Calculated properties

According to r2SCAN, the (110) surface of AgZrO(AsO4) (C2/c) (ending in Ag (out of AgAs) over O, As (out of AgAs) and O) has a surface energy per unit area of 0.9 J m⁻².
According to r2SCAN+rVV10, MnPt(110) on TaIrTe4(001) has a work of separation (WoS) of 1.24 J m⁻², a closest atomic contact across the interface of 2.58 Å and a work function difference (MnPt minus TaIrTe4) of -0.11 eV.
According to r2SCAN, Nb6PdPt intermetallic (I4/mmm) has a principal EFG component Vzz at the Pd site of -7.16 ×10²¹ V/m², a Pd-site field-gradient asymmetry parameter of 0.00, a magnitude of the Pd quadrupole coupling constant of 114 MHz and a highest Pd NQR frequency of 34.3 MHz.
At the r2SCAN+rVV10 level, monoclinic MoTe2(001) on NbAs(101) shows a work of separation (WoS) of 0.95 J m⁻², a closest atomic contact across the interface of 2.72 Å and a work function difference (MoTe2 minus NbAs) of 0.21 eV.
At the r2SCAN+rVV10 level, MoSi2(001) on cubic TaN(100), fit 2 shows a work of separation (WoS) of 2.60 J m⁻², a closest atomic contact across the interface of 2.54 Å and a work function difference (MoSi2 minus TaN) of 1.45 eV.
At the r2SCAN+U level, ZnFeCrO4 spinel (Imma) (temp. 300 K) shows a median phonon MFP for thermal transport of 200 nm, a median group velocity of heat-carrying phonons of 3.7 km s⁻¹ and a median relaxation time τ of the heat carriers of 42 ps.
In experiments on Se (P3121), the cohesive energy is 227 kJ/mol (atomisation energy). In experiments on Se (grey, P3121), the density is 4.82 g/cm³ (293 K). At the r2SCAN+rVV10 level, Se (C2221) shows an energy above the convex hull of 39 meV/atom, a crystal binding energy relative to isolated atoms of 2.66 eV per atom and a D_calc of 4.49 g cm⁻³.
According to r2SCAN+rVV10, rubidium yttrium zinc selenide (RbYZnSe3) (Cmcm) has an average Bader volume per Rb atom of 28.0 Å^3, an average Bader volume per Y atom of 14.9 Å^3, an average Bader volume per Zn atom of 14.2 Å^3 and an average Bader volume per Se atom of 37.0 Å^3.
According to r2SCAN+U, BaSrCrSnO6 (F-43m) has a NV (300 K) of 1.9e+20 cm⁻³, a VB1–VB2 splitting in the spin channel of the VBM of 0.37 eV and an energy distance to the opposite-spin VBM of 0.44 eV.
At the r2SCAN shifted to the HSE06 gap level, radium neptunium oxide (RaNpO3) (Imma) shows a refractive index extrapolated to infinite wavelength of 2.02, a high-frequency dielectric constant of 4.08, a refractive index at 589 nm of 2.06, an optical birefringence (λ → ∞) of 0.012, a birefringence (λ = 589 nm) of 0.013 and an Abbe number of 34.
At the r2SCAN+rVV10 level, a neutral Ag vacancy in AgZnGaTe3 (Cm) shows a total magnetic moment change ΔM upon vacancy formation of 0.00 Bohr magnetons.
According to r2SCAN+U, CuSO4 (P-42c) has a magnitude of the S quadrupole coupling constant of 3.30 MHz, a highest S NQR frequency of 1.69 MHz, a principal EFG component Vzz at the O site of 13.5 ×10²¹ V/m², an O-site field-gradient asymmetry parameter of 0.42, a magnitude of the O quadrupole coupling constant of 8.37 MHz and a highest O NQR frequency of 2.43 MHz.